Simulation summary

- Sr3SbBO3 (space group P63/mmc), at 600 K: r2SCAN lattice thermal conductivity within one 100 nm grain (a) 1.3 W/(m K), lattice thermal conductivity within one 100 nm grain (b) 1.3 W/(m K), lattice thermal conductivity within one 100 nm grain (c) 1.2 W/(m K)
- Mg<sub>3</sub>VO<sub>4</sub> (space group Cmmm), absolute temperature 600 K: r²SCAN+U lattice thermal conductivity within one 100 nm grain (a) 9.7 W/(m K), lattice thermal conductivity within one 100 nm grain (b) 8.2 W/(m K), lattice thermal conductivity within one 100 nm grain (c) 11 W/(m K)